Computed values

a learned potential, quasi-harmonic to first order, at constant pressure, on a structure that the potential relaxed and DFT didn't run on Pm3Pd20Ge6 (Fm-3m) finished: heat capacity at constant pressure at 300 K by a learned potential = 708 J/(mol K)
r²SCAN run on La₆Ni₂N (P2₁/c) finished: energy above the ground-state hull = 15 meV atom⁻¹, cohesive energy of the solid = 4.67 eV per atom, DOS at the Fermi level = 0.80 per eV per atom, γ_band = 16.92 mJ/(mol K²), theoretical density = 6.58 g cm⁻³
r²SCAN run on Ca₃TeO₆ (calcium orthotellurate) (R3̄) finished: phonon contribution to the entropy (T = 50 K) = 7 J/(mol K), phonon contribution to the entropy (T = 100 K) = 36 J/(mol K), phonon contribution to the entropy (T = 200 K) = 113 J/(mol K), phonon contribution to the entropy (T = 298 K) = 182 J/(mol K), phonon contribution to the entropy (T = 600 K) = 332 J/(mol K), phonon contribution to the entropy (T = 1000 K) = 454 J/(mol K)
PBEsol+DMFT run on HfRu₂In (Fm3̄m) finished: Sommerfeld constant = 10.852 mJ/(mol K²)
PBEsol+DMFT run on gamma''-NbNi3 (I4/mmm) finished: Sommerfeld constant = 4.564 mJ/(mol K²)
r2SCAN+rVV10 run on Sr₂MnInSe₅ (Cmc2₁) finished: energy above the ground-state hull = 73 meV atom⁻¹, cohesive energy of the solid = 4.02 eV per atom, DOS at the Fermi level = 0.25 per eV per atom, γ_band = 5.40 mJ/(mol K²), theoretical density = 5.15 g cm⁻³
r²SCAN run on TiFe₂Pt₈ (C2/m) finished: energy above the ground-state hull = 66 meV atom⁻¹, cohesive energy of the solid = 5.88 eV per atom, DOS at the Fermi level = 0.74 per eV per atom, γ_band = 19.4 mJ/(mol K²), theoretical density = 17.53 g cm⁻³, formation enthalpy with spin-orbit coupling = -0.459 eV per atom
r²SCAN run on LiH₂C₅O₄ (P1̄) finished: phonon contribution to the entropy (T = 50 K) = 13 J/(mol K), phonon contribution to the entropy (T = 100 K) = 40 J/(mol K), phonon contribution to the entropy (T = 200 K) = 91 J/(mol K), phonon contribution to the entropy (T = 298 K) = 138 J/(mol K), phonon contribution to the entropy (T = 600 K) = 259 J/(mol K), phonon contribution to the entropy (T = 1000 K) = 379 J/(mol K)